monoclinic ordered CuBr1.5Cl0.5 [C2/m] was studied in r2SCAN+U+rVV10, where its volume equals 24 Å³ per atom.